Simulation summary

| compound | space group | system | method | result |
|---|---|---|---|---|
| Li2PtSn | F-43m | wavelength: 633, thickness: 10 | PBEsol | least plasma energy over polarisations 7.23 eV; ratio of the second-greatest to the greatest of the three principal plasma energies 1; reflectance at 633 nm 86 %; plasmonic quality −ε1/ε2 at 633 nm 3.68; lightness L* 86; redness a* 1 |
| CuAg$_{3}$Al$_{9}$ | I4mm, tetragonal | wavelength: 633, thickness: 10 | r2SCAN+rVV10 | least plasma energy over polarisations 4.36 eV |
| Os2ZrAl | Fm-3m | wavelength: 633, thickness: 10 | PBE | least plasma energy over polarisations 4.85 eV; energy of the lowest plasmon 20.61 eV; reflectance at 633 nm 52 %; plasmonic quality −ε1/ε2 at 633 nm 0.00; lightness L* 79; redness a* -6 |
| YCuCl | P-3m1, trigonal | - | r²SCAN | least plasma energy over polarisations 0.16 eV; share of sunlight that a flat surface absorbs 57 %; ratio of the second-greatest to the greatest of the three principal plasma energies 1 |
| CaZn | Pm-3m, cubic | wavelength: 633, thickness: 10 | r²SCAN | least plasma energy over polarisations 6.39 eV; energy of the lowest plasmon 9.82 eV; width of the hyperbolic range of photon energy 0.00 eV |
| Hg$_{2}$Cd | I4/mmm, tetragonal | wavelength: 633, thickness: 10 | r²SCAN | least plasma energy over polarisations 7.17 eV; reflectance at 633 nm 79 %; plasmonic quality −ε1/ε2 at 633 nm 1.61; lightness L* 89; redness a* 4; yellowness b* 2 |
| KAuCd$_{4}$As$_{2}$ | R-3m, rhombohedral | wavelength: 633, thickness: 10 | r²SCAN | least plasma energy over polarisations 0.52 eV; reflectance at 633 nm 37 %; plasmonic quality −ε1/ε2 at 633 nm 0.00; lightness L* 69; redness a* -1; yellowness b* -9 |
| Ag$_{2}$Sr$_{3}$O$_{4}$Cl$_{2}$ | I4/mmm, tetragonal | - | r²SCAN | least plasma energy over polarisations 0.05 eV; share of sunlight that a flat surface absorbs 67 %; plasmonic quality −ε1/ε2 at 633 nm 0.00; reflectance at 633 nm 10 %; transmittance of daylight through a film 10 nm thick 89 % |
| Li$_{5}$PtBi$_{2}$ | P-4m2, tetragonal | wavelength: 633, thickness: 10 | r²SCAN | least plasma energy over polarisations 3.19 eV; ratio of the second-greatest to the greatest of the three principal plasma energies 1; reflectance at 633 nm 27 %; plasmonic quality −ε1/ε2 at 633 nm 0.00; lightness L* 63; redness a* -3 |
| CuS (copper(II) sulfide) | P-6m2, hexagonal | - | r²SCAN | least plasma energy over polarisations 1.44 eV; share of sunlight that a flat surface absorbs 61 %; transmittance of daylight through a film 200 nm thick 7 % |
| KSr$_{3}$F$_{6}$ | R-3m, rhombohedral | - | r²SCAN | least plasma energy over polarisations 0.02 eV; share of sunlight that a flat surface absorbs 64 % |
| Ba$_{2}$Po$_{5}$Te | P4/mmm, tetragonal | - | r²SCAN | least plasma energy over polarisations 6.32 eV; share of sunlight that a flat surface absorbs 20 %; plasmonic quality −ε1/ε2 at 633 nm 4.97; reflectance at 633 nm 88 %; transmittance of daylight through a film 10 nm thick 79 % |
| LiZnIn | P-6m2, hexagonal | wavelength: 300, thickness: 10 | PBEsol | least plasma energy over polarisations 5.97 eV; ratio of the second-greatest to the greatest of the three principal plasma energies 0.79; reflectance at 300 nm 74 %; plasmonic quality −ε1/ε2 at 300 nm 2.12; lightness L* 87; redness a* 0.00 |
| NiSnTe | F-43m | wavelength: 633, thickness: 10 | PBEsol | least plasma energy over polarisations 2.05 eV; reflectance at 633 nm 63 %; plasmonic quality −ε1/ε2 at 633 nm 0.08; lightness L* 83; redness a* 0.00; yellowness b* 2 |
| Sc$_{3}$ZnC$_{4}$ | Immm, orthorhombic | wavelength: 633, thickness: 10 | PBE | least plasma energy over polarisations 2.63 eV; reflectance at 633 nm 42 %; plasmonic quality −ε1/ε2 at 633 nm 0.00; lightness L* 71; redness a* 0.00; yellowness b* 6 |
| BaSrPt | F-43m, cubic | - | r²SCAN | least plasma energy over polarisations 1.96 eV; share of sunlight that a flat surface absorbs 46 %; plasmonic quality −ε1/ε2 at 633 nm 1.22; reflectance at 633 nm 68 %; transmittance of daylight through a film 10 nm thick 67 %; contrast of the reflectance between polarisations at 633 nm 0 points |
| AcTe$_{2}$ | P4/nmm, tetragonal | wavelength: 633, thickness: 10 | r²SCAN | least plasma energy over polarisations 0.18 eV; width of the clear window above the lowest plasmon 0.00 eV; reflectance at 633 nm 28 %; plasmonic quality −ε1/ε2 at 633 nm 0.00; lightness L* 50; redness a* 14 |
| KTlC$_{4}$ | Immm, orthorhombic | - | r2SCAN+rVV10 | least plasma energy over polarisations 0.26 eV; share of sunlight that a flat surface absorbs 37 %; plasmonic quality −ε1/ε2 at 633 nm 0.95; reflectance at 633 nm 70 %; contrast of the reflectance between polarisations at 633 nm 58 points |
| Li$_{2}$PtN | P6/mmm, hexagonal | - | r2SCAN+rVV10 | least plasma energy over polarisations 2.31 eV; share of sunlight that a flat surface absorbs 51 %; plasmonic quality −ε1/ε2 at 1550 nm 4.62; reflectance at 1550 nm 40 %; transmittance of daylight through a film 10 nm thick 70 %; contrast of the reflectance between polarisations at 1550 nm 85 points |
| BaTh₃P₄ | Pm3̄m | wavelength: 633, thickness: 10 | PBEsol | least plasma energy over polarisations 3.92 eV; reflectance at 633 nm 31 %; plasmonic quality −ε1/ε2 at 633 nm 0.00; lightness L* 64; redness a* -1; yellowness b* -2 |
| WO$_{2}$F | P4/mmm, tetragonal | - | r2SCAN+rVV10 | least plasma energy over polarisations 3.32 eV; share of sunlight that a flat surface absorbs 27 %; plasmonic quality −ε1/ε2 at 633 nm 8.63; reflectance at 633 nm 70 %; transmittance of daylight through a film 10 nm thick 94 %; contrast of the reflectance between polarisations at 633 nm 70 points |
| BaTaO$_{3}$ | Pm-3m, cubic | - | r²SCAN | least plasma energy over polarisations 4.84 eV; share of sunlight that a flat surface absorbs 39 %; plasmonic quality −ε1/ε2 at 633 nm 1.67; reflectance at 633 nm 58 %; transmittance of daylight through a film 10 nm thick 85 %; contrast of the reflectance between polarisations at 633 nm 0 points |
| BaPtP | P6$_{3}$/mmc, hexagonal | wavelength: 633, thickness: 10 | r²SCAN | least plasma energy over polarisations 1.20 eV; width of the clear window above the lowest plasmon 0.00 eV; reflectance at 633 nm 56 %; plasmonic quality −ε1/ε2 at 633 nm 0.54; lightness L* 78; redness a* -6 |
| BaNb2O5 | Pmma | - | r²SCAN | least plasma energy over polarisations 3.26 eV; share of sunlight that a flat surface absorbs 49 %; ratio of the second-greatest to the greatest of the three principal plasma energies 0.95 |